Computed values

PET-OMat-S (machine-learned potential) predicts that Mg6Te5Se (C2/m) has a conventional cell volume (Z = 2) of 617.0 Å³.

optB88-vdW predicts that TaTe2 (No. 166) has a conventional cell volume (hexagonal axes, 18 atoms) of 521.6 Å³.

PET-OMat-S (machine-learned potential) gives Pb2NiO3F (No. 129) a conventional cell volume (14 atoms) of 201.4 Å³ and a volume per atom of 14.39 Å³.

r²SCAN predicts that Hf3Zn3N (No. 227) has a conventional cell volume of 1702 Å³ and a number of formula units Z of 16.

vdW-DF-cx gives β-NaFeO2-type LiInS2 a conventional cell volume of 363.7 Å³ and a number of atoms in the cell of 16.

TM gives Ta2NbSi (No. 40) a conventional cell volume (Z = 4) of 262.7 Å³ and a volume per atom of 16.42 Å³.

r²SCAN predicts that Cu3Ir4O12 (No. 204) has a conventional cell volume of 400.5 Å³ and a number of formula units Z of 2.

rigid-ion Morse (force field) predicts that m-Li2ZrO3 has a conventional cell volume (Z = 4) of 242.3 Å³.

SevenNet-0 (machine-learned potential) gives Pb3Zr2O7 (No. 139) a conventional cell volume (Z = 2) of 375.9 Å³.

GGA-PBEsol gives Pb2FeN2 (No. 139) (remark: not the ground state) a conventional cell volume of 167.7 Å³ and a number of atoms in the cell of 10.

LDA predicts that Hg3S2Se (No. 119) has a conventional cell volume of 310.4 Å³ and a number of formula units Z of 2.

HSE gives Nb4W2SiGe3 (No. 38) a conventional cell volume of 315.7 Å³ and a number of formula units Z of 2.